Formula; Symmetry; Functional; Energy relative to the P63/mmc phase [meV/atom]
VIr3; Pm-3m; RPA@r²SCAN; 19.05